Calculated properties

compound; space group; method; spin magnetic moment μS on the uranium atom [μB]
UO; Fm-3m; r2SCAN+U; 2.33